Formula, Symmetry, Functional, Remark, Lattice parameter a [Å], Cell length c [Å], ρ [g cm⁻³], Average nearest-neighbor distance [Å]
TiVMo2O6, #146, DFT-r2SCAN, doubtful, 5.022, 14.74, 5.983, 2.018